Si3Sr5 [I4/mcm], Si 2p3/2 core electrons / HSE06 / XPS binding energy referenced to EF: 97.85 eV
ordered Zr0.25Ti0.75N [Pm-3m], N 1s core electrons, reference: TiN, in space group 225 / r²SCAN / XPS binding energy referenced to EF: 397.11 eV / XPS chemical shift: -0.06 eV / initial-state term of the binding energy shift ΔEB: -0.04 eV / BE shift due to core-hole screening: -0.02 eV
AlNZr3 [Cmcm], Zr 3d core electrons, reference: zirconium, in space group 194 / r²SCAN / XPS binding energy referenced to EF: 178.82 eV / XPS chemical shift: 0.02 eV / initial-state term of the binding energy shift ΔEB: -0.13 eV / BE shift due to core-hole screening: 0.15 eV
CsCl-type AlIr, Ir 4f core electrons, reference: iridium, in space group 225 / r²SCAN / XPS binding energy referenced to EF: 60.97 eV / XPS chemical shift: 0.17 eV / initial-state term of the binding energy shift ΔEB: -0.06 eV / BE shift due to core-hole screening: 0.23 eV
alpha-Zr [P63/mmc], Zr 3d5/2 core level / HSE06 / XPS binding energy referenced to EF: 178.00 eV
PtSbSr [P-6m2], Sb 3d5/2 core electrons / HSE06 / XPS binding energy referenced to EF: 524.53 eV
N5Ta4 [I4/m], Ta 4f7/2 core electrons / HSE06 / XPS binding energy referenced to EF: 23.99 eV
Nb5GaSb2 [I4/mcm], Ga 2p3/2 core level / HSE06 / XPS binding energy referenced to EF: 1113.16 eV
Mo3Si4Y2 [P2_1/c], Mo 3d5/2 core electrons / HSE06 / XPS binding energy referenced to EF: 226.52 eV
C5HfTa5 [C2/m], Hf 4f7/2 core electrons / HSE06 / XPS binding energy referenced to EF: 14.51 eV
Ag3SbSe4 [I-42m], Ag 3d core electrons, reference: silver, in space group 225 / r²SCAN / XPS binding energy referenced to EF: 367.47 eV / XPS chemical shift: -0.83 eV / initial-state term of the binding energy shift ΔEB: -1.32 eV / BE shift due to core-hole screening: 0.48 eV
VO2(B) [C2/m], O 1s core level, reference: IrO2, in space group 136 / r²SCAN / XPS binding energy referenced to EF: 529.44 eV / XPS chemical shift: -0.56 eV / initial-state term of the binding energy shift ΔEB: -0.80 eV / BE shift due to core-hole screening: 0.24 eV